Simulation summary

SrNi2SnSb (strontium nickel tin antimonide) [P4/nmm] / DFT (r2SCAN) / unit cell volume (Z = 2) 204.7 Å³ / volume per atom 20.47 Å³